formula & symmetry & case & method & result & experiment \\
\hline
TiAgCsF6 & P312, trigonal & - & r²SCAN & DOS effective mass md* of the conduction band 14 mₑ; effective conduction band density of states (300 K) 1.3e+21 cm⁻³; energy of the next conduction band above the lowest one 0.05 eV; effective mass of holes 32 mₑ; valence-band density-of-states effective mass 30 mₑ; valence band effective density of states Nv at 300 K 4.1e+21 cm⁻³ & - \\
SnYCsTe3 & P21/m, monoclinic & - & r2SCAN+rVV10 shifted to the HSE06 gap & index of refraction along b at a wavelength of 589 nm 3.39; RI at 589 nm (21° from the c axis) 2.88; refractive index for 589 nm light polarised at an angle of 43° to the a-axis 3.11 & - \\
TbTmS4 & Cm & - & r²SCAN & effective mass of electrons at an angle of 7° to [10−1] 0.21 mₑ; effective mass of electrons along the crystallographic b axis 0.80 mₑ; effective mass of electrons at an angle of 18° to [101] 1.1 mₑ & - \\
RuAl(110)–B-terminated W2B(001) interface & - & - & r2SCAN+rVV10 & separation work 4.27 J/m²; adhesion energy Wad (capped at twice the metal's surface energy) 4.27 J/m²; wetting angle θ 55 °; interface distance d_int 1.60 Å & - \\
Ba3ScCO3F7 & Cmcm, orthorhombic & substitutional Mg on the Sc site, at the defect's most favorable μ limit & r2SCAN with HSE06 band edges & defect formation energy at the valence band maximum (q = 0) 1.54 eV; defect formation energy at the valence band maximum (q = -1) 2.96 eV & - \\
Al11CoY & C2/m, monoclinic & - & r²SCAN & elastic stiffness constant C44 48.3 GPa; elastic stiffness constant C55 46.5 GPa; elastic stiffness constant C66 44.9 GPa; elastic stiffness constant C15 -0.9 GPa; elastic stiffness constant C25 -12.3 GPa; elastic stiffness constant C35 5.3 GPa & - \\
Ce4O4S3 & Pbam, orthorhombic & temp. 600 K & r²SCAN & frequency at which the normalised accumulated lattice thermal conductivity reaches 50% 48 cm⁻¹; frequency at which the normalised accumulated lattice thermal conductivity reaches 90% 133 cm⁻¹ & - \\
monoclinic Cu2SiS3 & - & Cu-on-Si antisite defect, at the defect's most favorable μ limit & r2SCAN with HSE06 band edges & defect formation energy at the valence band maximum (q = -3) 5.67 eV & - \\
TiNiIn & P-62m & - & r²SCAN & ΔEf -0.31 eV atom⁻¹ & - \\
cubic ZnSe(110)/tetragonal Sm2O2Te(103) stack & - & - & r2SCAN+rVV10 & ideal work of separation (W_sep) 0.583 J/m²; minimum distance across the interface d_min 2.04 Å; potential step due to the interface dipole 1.31 eV & - \\
BAl3Sb4 & R3m & at 0.5 GPa & r²SCAN & minimum optical phonon frequency ω_min at the Γ point (imaginary modes negative) 43.84 cm⁻¹ & - \\
MnTlSbI6 & P312, trigonal & - & r2SCAN+U+rVV10 & ab-plane hole mass 2.3 mₑ; hole effective mass along c 3.3 mₑ & - \\
HfZnBa2Te5 & Cmc21, orthorhombic & - & r2SCAN+rVV10 & elastic stiffness constant C11 78.4 GPa; elastic stiffness constant C12 21.3 GPa; elastic stiffness constant C13 27.5 GPa; elastic stiffness constant C22 43.8 GPa; elastic stiffness constant C23 25.6 GPa; elastic stiffness constant C33 51.0 GPa & - \\
C12H28Cd3N30O2 & C2, monoclinic & - & r2SCAN+rVV10 & calculated bandgap energy 3.23 eV & - \\
tetragonal silver indium selenide & - & - & GGA-PBEsol & unit-cell parameter a 6.068 Å; unit cell dimension c 11.854 Å & a = 6.092, c = 11.64 Å (chalcopyrite) \\
cubic perovskite barium zirconium sulfide & - & - & r2SCAN+rVV10 and r2SCAN & effective longitudinal optical phonon frequency 36 meV & - \\